Computed values

Q: What does r2SCAN meta-GGA give for Zr4Ta2BiSb [P4/mmm] (2:2 superlattice)?
A: The mean density of states in a window of roughly ±0.4 eV centred on E_F is 0.622 states/eV per atom.